{"compound": "Ba2Zn3Al", "space_group": "Fmmm", "method": "r²SCAN", "field gradient Vzz (Al) [×10²¹ V/m²]": 0.33, "field gradient's asymmetry (Al)": 0.19, "quadrupole coupling size (Al) [MHz]": 1.15, "highest NQR line (Al) [MHz]": 0.344}